| crystal | symmetry | method | result |
|---|---|---|---|
| monoclinic TiSSe | Cm | GFN1-xTB (tight binding) | unit cell volume (24 atoms) 469.9 Å³ |
| orthorhombic Zn3Au2CuLa3Mg3 | Imm2 | r2SCAN | unit-cell volume (Z = 2) 528.3 Å³ |
| tetragonal barium sulfide (BaS2) | I4/mcm | r2SCAN | volume of the conventional unit cell 332.3 Å³; number of formula units Z 4; volume per atom 27.69 Å³ |
| triclinic sodium tungsten oxide (Na4WO5) | P-1 | r2SCAN+rVV10 | cell volume V 232.2 Å³; number of formula units Z 2; volume per atom 11.61 Å³ |